Simulation summary

At the r2SCAN+rVV10 level, CuMgIn2Te4 (I-42m, tetragonal) shows an electric field gradient asymmetry η at the indium nucleus of 0.00, an abs(C_Q) for In of 27.3 MHz, a highest pure quadrupole resonance frequency of indium of 4.55 MHz, a principal component of the electric field gradient at the tellurium site of 19.4 ×10²¹ V/m² and an electric field gradient asymmetry η at the tellurium nucleus of 0.84.
At the r2SCAN+rVV10 level, La2Hf2O7(110) (Fd-3m) deposited on Rh(110) (Fm-3m) (remark: this method missed its lab check) shows an out-of-plane static dielectric constant of the film of 25.1.
According to r2SCAN+D3(BJ)-ATM, Hg5Se4Te (R3m, rhombohedral) has a formation enthalpy of -0.22 eV/atom.
At the r²SCAN level, Ba3ZrTi2O9 (Cmmm) (at 6 GPa) shows a cell volume per atom of 13.0 Å³ per atom.